Calculated properties

We ran r²SCAN+rVV10 on CsRb3K4Br8 [R-3m, rhombohedral] and found that its cesium electric field gradient (Vzz) is -2.06 ×10²¹ V/m², its asymmetry parameter of the electric field gradient at Cs is 0.00, its Cs quadrupolar coupling constant CQ (absolute value) is 0.171 MHz, its highest-frequency Cs NQR line is 0.037 MHz, its rubidium electric field gradient (Vzz) is -1.31 ×10²¹ V/m² and its asymmetry parameter of the electric field gradient at Rb is 0.56.
When hafnium(IV) nitride (Hf3N4) [Pnma, orthorhombic] is calculated with r2SCAN, the b-axis electron effective mass is 0.34 m_0, the me*[001] is 0.98 m_0 and the electron effective mass along the a axis is 1.7 m_0.
When B19 MoIr [Pmma, orthorhombic] (absolute temperature 600 K) is calculated with r2SCAN, the phonon frequency below which 50% of the heat is carried is 123 cm-1 and the phonon frequency below which 90% of the heat is carried is 175 cm-1.
When Tl2Te3O7 [P-1, triclinic] (absolute temperature 300 K) is calculated with r2SCAN, the cubic-to-harmonic force ratio in percent at classical thermal displacements is 17, the Γ_4ph as a percentage of Γ_total for heat-carrying phonons is 21 and the percentage of κ_lat carried by phonon coherences is 50.
When Ir (111) deposited on t-ZrO2 (101) is calculated with r²SCAN+rVV10 (remark: this method failed a lab check: work of separation), the work of interfacial separation is 1.58 J/m^2.
We ran r2SCAN on Pr2SiO4Te [Pbcm] and found that its elastic tensor component C44 is 55.4 GPa, its elastic tensor component C55 is 50.7 GPa and its elastic tensor component C66 is 50.8 GPa.
We ran r2SCAN on Hf4Ru5Ga [P4/mmm, tetragonal] and found that its hafnium 5d density of states at the Fermi energy per eV per hafnium atom is 0.11, its ruthenium 4d density of states at the Fermi energy per eV per ruthenium atom is 0.16, its gallium 4s density of states at the Fermi energy per eV per gallium atom is 0.006 and its gallium 4p density of states at the Fermi energy per eV per gallium atom is 0.13.
We ran MACE-MPA-0 (machine-learned potential) on Hf2MoNi [P4/mmm, tetragonal] and found that its softest optical mode frequency at q = 0 (negative if unstable) is 71.14 cm-1.
When C14H12Cl2O2 [P-1, triclinic] is calculated with r²SCAN+rVV10, the hole effective mass along a is 1.0 m_0.
When the 119Sn Mössbauer spectrum of ZrSn(PO4)2 [C2/m, monoclinic] is calculated with r2SCAN, the δIS (Sn, rel. to CaSnO3 or SnO2) is 4.59 mm/s, the ΔEQ(Sn) is 0.84 mm/s, the tin electric field gradient (Vzz) is -9.78 ×10²¹ V/m² and the asymmetry parameter of the electric field gradient at Sn is 0.50.
We ran LDA on Ta2ReRh [Fm-3m, cubic] and found that its density ρ is 17.41 g/cm^3, its energy above the convex hull of competing phases is 150 meV atom⁻¹ and its electronic density of states at the Fermi level N(EF) is 1.06 per eV per atom.
We ran r²SCAN+rVV10 shifted to the HSE06 gap on Fr2KLuI6 [Fm-3m, cubic] and found that its energy at which direct absorption first reaches 10 per micrometre is 4.90 eV, its direct absorption coefficient at 589 nm is 0.00 per μm and its ideal solar cell efficiency for a 0.5 μm thick absorber with direct absorption only is 0.0 %.
When Al-site Co (Co_Al) in Al40O60 glass (site-averaged) is calculated with HSE06 (remark: this method missed its lab check; a learned potential made the glass; only 1 of 6 sites gave a value), the vertical charge transition level above the VBM, charge 0 to +1 is -0.49 eV, the vertical CTL (0 → +1) depth from the CBM is 5.93 eV, the vertical charge transition level above the VBM, charge -1 to -2 is 6.84 eV and the vertical CTL (-1 → -2) depth from the CBM is -1.31 eV.
We ran r²SCAN with HSE06 band edges on a W monovacancy (V_W) in Fr2ZrW3O12 [C2, monoclinic] (2b (0, 0.48, 0.5)) (remark: further charges may be stable) and found that its (-4/-6) CTL above the VBM is 2.64 eV and its (-4/-6) CTL below the CBM is 1.74 eV.
We ran PBEsol on antimony trisulfide (Sb2S3) [R-3c, rhombohedral] (remark: doubtful: it relaxed to a cell whose proportions differ from the given one's by over 8%) and found that its average electron effective mass is 0.20 m_0.
We ran AM05 on Ni5Pb [R32, rhombohedral] and found that its density of states within about 0.2 eV of the Fermi energy is 1.379 states/eV per atom, its spin polarisation near the Fermi level is -19.67 % and its max. atomic spin moment ms is 0.149 μ_B.